Calculated properties

formula  space group  case  method  result
Cu2ZnIn2S5  Cm  (20-1) surface  r2SCAN+rVV10  γ_surf 0.73 J m-2
KLiRuCl6  P-31c  -  HSE06  theoretical direct band gap 1.79 eV